Simulation summary

SrBi2O3(TeO3) [R3] by r2SCAN meta-GGA -> CV,m at 50 K 63 J/(mol K), CV,m at 100 K 123 J/(mol K), CV,m at 200 K 185 J/(mol K), CV,m at 298 K 212 J/(mol K), CV,m at 600 K 238 J/(mol K), CV,m at 1000 K 245 J/(mol K)
Ca(O₂)₂ [P2/m] by r2SCAN+rVV10 -> CV,m at 50 K 31.5 J/(mol K), CV,m at 100 K 61.5 J/(mol K), CV,m at 200 K 90.5 J/(mol K), CV,m at 298 K 101.5 J/(mol K), CV,m at 600 K 114.5 J/(mol K), CV,m at 1000 K 120.0 J/(mol K)
Sr₂PrSbO₆ [P2₁/c] by r2SCAN meta-GGA -> CV,m at 50 K 43 J/(mol K), CV,m at 100 K 102 J/(mol K), CV,m at 200 K 171 J/(mol K), CV,m at 298 K 204 J/(mol K), CV,m at 600 K 236 J/(mol K), CV,m at 1000 K 244 J/(mol K)
Sr₄Te₃Se [P2/c] by r2SCAN+rVV10 -> CV,m at 50 K 103.2 J/(mol K), CV,m at 100 K 164.8 J/(mol K), CV,m at 200 K 189.6 J/(mol K), CV,m at 298 K 195.2 J/(mol K), CV,m at 600 K 198.4 J/(mol K), CV,m at 1000 K 199.2 J/(mol K)